Zn2P2S6 in C2/m, As on S's site, site 8j at 0.25 0.33 0.25, in the growth that favours it most
functional: r2SCAN+rVV10 with HSE06 band edges
remark: further charges may be stable
formation energy E_f of the defect with charge +3 for a Fermi level at the top of the valence band: -0.26 eV
formation energy E_f of the defect with charge +2 for a Fermi level at the top of the valence band: 0.49 eV
formation energy E_f of the defect with charge +1 for a Fermi level at the top of the valence band: 1.04 eV
formation energy E_f of the defect with charge 0 for a Fermi level at the top of the valence band: 1.67 eV
formation energy E_f of the defect with charge -1 for a Fermi level at the top of the valence band: 2.89 eV

HfLi2O3 in C2/c, substitutional Nd impurity at the Li site, 4e site at (0, 0.24, 0.25), most favorable growth conditions for the defect
functional: r2SCAN with HSE06 band edges
formation energy E_f of the defect with charge -4 for a Fermi level at the top of the valence band: 26.98 eV